Simulation summary

Crystal; Symmetry; Theory; Remark; Surface ionisation energy by G0W0 at the most stable face [eV]; Surface electron affinity by G0W0 [eV]
(101)-oriented Cs2TeO2F4 surface; I4/mmm, No. 139; band alignment in G0W0 (on r2SCAN's bands); -; 8.44; 1.24
(110)-oriented MgGa2GeN4 surface; I-42m, No. 121; band alignment in G0W0 (on r2SCAN's bands); from the mean of two faces 0.9 eV apart; 7.06; 3.26
(0001)-oriented Rb2Sn2O3 surface; R-3m, No. 166; band alignment in G0W0 (on r2SCAN's bands); -; 3.47; 0.95